Computed values

BaCd2AgZn [#42]
functional: GGA-PBEsol
lattice constant a: 6.423 Å
lattice constant b: 6.434 Å
lattice constant c: 11.89 Å
density: 7.238 g/cm³
mean distance to the nearest neighbour: 2.854 Å
mean distance from Ba to its 16 nearest neighbours: 3.608 Å